First-principles data

Within r2SCAN+rVV10 with HSE06 band edges, an O_S center in La2S3 (#62) (4c (0.01, 0.25, 0.39)) is found to have a transition level above valence band (+1/0) of 0.26 eV and a transition level below conduction band (+1/0) of 1.47 eV.

Within HSE06, a Cr_Zr center in F6SrZr (#67) is found to have a transition level above valence band (-1/-2) of 6.41 eV and a transition level below conduction band (-1/-2) of 2.31 eV.

Sb on Sn's site in Al4SnO7 (Pmn21) was studied in HSE06, where its transition level above valence band (+1/0) equals 3.15 eV, its transition level below conduction band (+1/0) equals 1.52 eV, its transition level above valence band (0/-1) equals 3.68 eV and its transition level below conduction band (0/-1) equals 0.98 eV.

Within DD-RSH-CAM, an Al_i center in rutile O2Ti (#136) is found to have a transition level above valence band (+3/+2) of 3.12 eV and a transition level below conduction band (+3/+2) of 0.95 eV.

A F_O center in GeO4Zr (#88) was studied in r2SCAN with HSE06 band edges, where its transition level above valence band (+1/-1) equals 4.66 eV and its transition level below conduction band (+1/-1) equals 1.11 eV.

Within r2SCAN, a La_Si center in amorphous Si–N–O (40 at.% Si, 40 at.% N and 20 at.% O) (site-to-site average) (remark: the same calculation in HSE06 failed its lab check in oxides; a learned potential made the glass) is found to have a transition level above valence band (0/-1) of 0.37 eV.

Interstitial H in BaAg2SnSe4 (I222) was studied in r2SCAN+rVV10 with HSE06 band edges, where its transition level above valence band (0/-1) equals 0.03 eV and its transition level below conduction band (0/-1) equals 0.83 eV.

Within r2SCAN, a Fe_Ga center in amorphous Ga–O (40 at.% Ga and 60 at.% O) (site-to-site average) (remark: the same calculation in HSE06 failed its lab check; a learned potential made the glass; only 2 of 6 sites gave a value) is found to have a transition level above valence band (-1/-2) of 3.84 eV.

A K_Ba center in BaDy2O5Pd (#127) was studied in r2SCAN with HSE06 band edges (remark: further charges may be stable; 4f levels left out), where its transition level above valence band (0/-1) equals 0.63 eV and its transition level below conduction band (0/-1) equals 3.26 eV.

A Si_Hf center in HfO2 (#29) was studied in HSE06, where its transition level above valence band (0/-1) equals 4.85 eV, its transition level below conduction band (0/-1) equals 1.23 eV, its transition level above valence band (-1/-2) equals 4.97 eV and its transition level below conduction band (-1/-2) equals 1.12 eV.

Within HSE06, Gd on Mg's site in Mg3BN3 (P63/mmc) (site 2b at 0 0 0.25) (remark: 4f levels left out) is found to have a transition level above valence band (+1/0) of 2.46 eV and a transition level below conduction band (+1/0) of 0.07 eV.

A H_i center in N5Ta3 (#63) was studied in r2SCAN with HSE06 band edges, where its transition level above valence band (+1/0) equals 2.23 eV and its transition level below conduction band (+1/0) equals 0.00 eV.